First-principles data

Ba2WPN5 (P21/m); r²SCAN; E_f -1.00 eV per atom
Al₂Co₃Si₃O₁₂ garnet; LAK; E_f -2.56 eV per atom
Nb₆CaO₁₆ (Amm2); r²SCANh; E_f -2.97 eV per atom
TiTe₃ (P2₁/m); SevenNet-l3i5 (machine-learned potential) (remark: doubtful: it includes the strain energy of another functional's geometry); E_f -0.51 eV per atom